Fe2NaCl8 (C2/m) | r2SCAN+U+rVV10 | distance to the next valence band of its spin: 0.10 eV